## BiNbO4 (Cc), Zr on Nb's site
r²SCAN, against HSE06's band edges results
depth of the donor charge transition level from the CBM: 3.39 eV
deepest defect energy level (above the VBM or below the CBM, whichever is closer): 0.91 eV
EA − EV of the dopant: 0.91 eV